| Crystal | Space group | Method | Result |
|---|---|---|---|
| Mn4FeNi3 | Pmmm | SevenNet-l3i5 (machine-learned potential) | unit-cell volume (Z = 1) 97.33 Å³ |
| BaTiBi3 | P63/mmc | r²SCAN+rVV10 | unit-cell volume 313.0 Å³; number of atoms in the cell 10 |